DFT results

Compound, Space group, Theory, Compressive thermal stress along a per unit temperature rise in a fixed cell at room temperature [MPa/K], Temperature derivative of thermal pressure in the b direction at room temperature [MPa/K], Thermal pressure slope ∂P_th/∂T along c at room temperature [MPa/K]
Ca5Si3, I4/mcm, r2SCAN, 1.9, 1.9, 1.6
hexagonal La2O2S, P-3m1, r2SCAN, 2.9, 2.9, 2.9